GdInPr (Pnma); PBE+U; unit cell volume (12 atoms) 372.8 Å³; volume per atom 31.07 Å³
CeNiSi2 (Cmcm); DFT (PBE); unit cell volume (16 atoms) 272.5 Å³
CdAlAsSe (R3m); DFT (r2SCAN); unit cell volume (hexagonal axes) 304.8 Å³; number of atoms in the cell 12
CaLaSi4Tc4 (Cmmm); DFT (r2SCAN); unit cell volume 357.4 Å³; number of atoms in the cell 20
F6Ga2Mn (C2/c); r²SCAN+U; unit cell volume (Z = 4) 537.5 Å³
Ir2HgGa (P42/mmc); DFT (r2SCAN); unit cell volume (16 atoms) 250.4 Å³
CdMnHf2O7 (Cmcm); DFT (r2SCAN); unit cell volume (Z = 4) 488.0 Å³
SrZnAs (C2/m); r²SCAN+SOC; unit cell volume (12 atoms) 303.8 Å³
Bi4Cl2I2O16Te2 (Cc); DFT (r2SCAN); unit cell volume (104 atoms) 1721 Å³
BeCu2GeSe4 (I-4); DFT (r2SCAN); unit cell volume (16 atoms) 324.4 Å³; volume per atom 20.28 Å³
tantalum diselenide (P6_3/mmc); PBE+D3(BJ); unit cell volume 128.8 Å³; number of atoms in the cell 6
bismuth diselenide (C2/m); r²SCAN+rVV10; unit cell volume (Z = 8) 667.7 Å³